First-principles data

Within r²SCAN+D3(BJ), Zr3S3SeTe2 (space group Cm) is found to have a cell volume V of 474.9 Å³, a number of formula units Z of 2 and a volume per atom of 26.38 Å³.

cesium sodium europium chloride (Cs₂NaEuCl₆) (space group Fm3̄m) was studied in GGA-PBE, where its cell volume V (Z = 4) equals 1333 Å³.

Within r²SCAN+rVV10, YVS4 (space group P-1) is found to have a cell volume V (Z = 2) of 292.8 Å³ and a volume per atom of 24.40 Å³.

potassium indium telluride (K₃In₂Te₄) (space group P1) was studied in r²SCANh, where its cell volume V (Z = 2) equals 747.0 Å³.

Within GGA-PBEsol, Ga3NPSb (space group Cm) is found to have a cell volume V of 227.2 Å³ and a number of formula units Z of 2.

silver gold indium telluride (AgAuIn₂Te₄) (space group I4̄2m) was studied in r²SCAN+rVV10, where its cell volume V equals 530.7 Å³, its number of formula units Z equals 2 and its volume per atom equals 33.17 Å³.

blödite-type Na₂Fe(SO₄)₂·4H₂O was studied in r²SCAN+U, where its cell volume V equals 497.5 Å³ and its number of formula units Z equals 2.

Within DFT-LDA, GeFBr (space group C2/m) is found to have a cell volume V of 260.0 Å³, a number of formula units Z of 4 and a volume per atom of 21.67 Å³.

intermetallic RhCu (space group I4₁/amd) was studied in GGA-PBEsol, where its cell volume V (Z = 4) equals 101.4 Å³.

Within MACE-MPA-0+D3(BJ) (machine-learned potential), As₂S₃ (space group C2/m) is found to have a cell volume V of 435.7 Å³ and a number of formula units Z of 4.

SrPtSb₂O₆ (space group R3) was studied in PET-OMat-S (machine-learned potential) (remark: doubtful: it relaxed to a cell whose proportions differ from the given one's by over 8%), where its cell volume V (hexagonal axes) equals 525.9 Å³ and its number of formula units Z equals 3.

CdMg3O4 (space group Pmm2) was studied in MACE-MPA-0 (machine-learned potential), where its cell volume V equals 106.1 Å³ and its number of formula units Z equals 1.

CSi3 (space group P21/m) was studied in r2SCAN meta-GGA, where its cell volume V equals 242.2 Å³ and its number of formula units Z equals 4.

intermetallic W₃Mo₄ (space group I4/mmm) was studied in r²SCAN+D3(BJ)-ATM+SOC, where its cell volume V (Z = 2) equals 219.2 Å³.

intermetallic W₂Ag₂CuAl₃ (space group P4mm) was studied in vdW-DF-cx, where its cell volume V (Z = 1) equals 121.8 Å³ and its volume per atom equals 15.23 Å³.

Within r2SCAN meta-GGA, titanium tantalum carbide (TiTa₄C₃) (space group R3̄m) is found to have a cell volume V (hexagonal axes) of 309.8 Å³ and a number of atoms in the cell of 24.

antifluorite Mg₂Ge was studied in PBEsol+D3(BJ), where its cell volume V equals 252.3 Å³, its number of atoms in the cell equals 12 and its volume per atom equals 21.02 Å³.

Be₂SiO₄ (space group R3̄) was studied in r2SCAN meta-GGA, where its cell volume V (hexagonal axes) equals 1109 Å³ and its number of formula units Z equals 18.

Within PET-OMat-S (machine-learned potential), intermetallic NbCr₅RuPd (space group Pmm2) is found to have a cell volume V (Z = 1) of 107.5 Å³.

Within DFT-LDA, Pb3HfZr2O9 (space group Cmmm) is found to have a cell volume V (30 atoms) of 414.9 Å³ and a volume per atom of 13.83 Å³.

Within PET-OMat-S (machine-learned potential), intermetallic Fe₂Pd₂Ni₃Pt₃ (space group P1) is found to have a cell volume V of 135.4 Å³, a number of formula units Z of 1 and a volume per atom of 13.54 Å³.

zinc arsenide (Zn₃As₂) (space group P4₂/nmc) was studied in PBE+D3, where its cell volume V (40 atoms) equals 803.6 Å³ and its volume per atom equals 20.09 Å³.

Within PET-MAD-S 1.6+D3(BJ) (machine-learned potential), cubic CsCaCl₃ is found to have a cell volume V (5 atoms) of 155.1 Å³.

Within AM05, strontium germanide (Sr₂Ge) (space group Fm3̄m) is found to have a cell volume V (Z = 4) of 438.9 Å³.